| compound | space group | case | lab value | method | remark | result |
|---|---|---|---|---|---|---|
| orthorhombic K2VAs2 | Ibam, no. 72 | - | - | r²SCAN+rVV10 | - | hole mass parallel to the c-axis 0.11 m_e |
| hexagonal Y3NiLi2Al3 | P-62m, no. 189 | - | - | HSE06 | - | calculated band-gap energy 0.00 eV |
| 4H-SiC channel with an amorphous TixSi1−xO2 (x = 0.6) dielectric | - | - | - | r²SCAN with hybrid band edges | a learned potential made the glass; this method failed a lab check: barrier for electrons | conduction band discontinuity (Ti0.6Si0.4O2 relative to 4H-SiC) 0.337 eV |
| tetragonal ScZrTi2Sb2 | I4mm, no. 107 | - | - | r²SCAN | - | maximum sphere-projected spin moment 0.77 Bohr magnetons |
| monoclinic FeF2 | C2/m, no. 12 | - | FeF2 (rutile, P42/mnm): density = 4.28 g/cm³ | r²SCAN+U | - | energy above the convex hull 39 meV/atom; crystal density 4.08 g/cm3 |
| Ca2Au2Al | C2/m | - | - | r²SCAN | - | shortest Au–Al distance 2.56 Å; shortest Ca–Au distance 3.08 Å |
| orthorhombic Rb3AlSb2 | Ibam, no. 72 | - | - | r²SCAN+rVV10 | - | electron effective mass me* along the a direction 0.15 m_e; electron effective mass along c 0.21 m_e; conduction-band effective mass along b 0.22 m_e |
| La9Sb5O5 | P4/n | 121Sb Mössbauer spectrum | - | r²SCAN+rVV10 | - | site-averaged isomer shift δIS (rel. to InSb) 1.32 mm/s |
| hexagonal RbTaTe3 | P63/mmc, no. 194 | - | - | r²SCAN+rVV10 | - | C_abs/V of a small sphere in water (400–700 nm) 20 μm²/μm³; C_abs/V of a small sphere in water (700–1350 nm) 7.6 μm²/μm³ |
| tetragonal LaScO3 | I4/mcm, no. 140 | - | - | r²SCAN | - | effective mass of conduction electrons within the a–b plane 0.71 m_e; electron effective mass along c 1.3 m_e |
| monoclinic LaTaO4 (100)/cubic SiGe (110) stack | - | - | - | r²SCAN+rVV10 | - | separation work 1.05 J/m^2; smallest cross-interface atomic separation 1.73 Å; interface dipole Δ -2.04 eV |
| monoclinic La2PdPtCu | P21/m, no. 11 | - | - | r²SCAN | - | DOS(EF) 0.57 per eV per atom |
| monoclinic Sc8Fe2Pd | C2/m, no. 12 | - | - | r²SCAN | - | magnetic moment 0.00 μB/atom |
| hexagonal TaSi2 (0001)/orthorhombic LaOS (111) stack | - | - | - | r²SCAN+rVV10 | - | smallest cross-interface atomic separation 1.89 Å; interface dipole Δ 1.41 eV |
| triclinic C12H11BrN2O | P-1, no. 2 | - | - | r²SCAN | - | Eg (r2SCAN, no SOC) 3.26 eV |
| TiC on β-Ga2O3(001) | - | - | - | r²SCAN | - | interface energy 0.31 J/m^2 |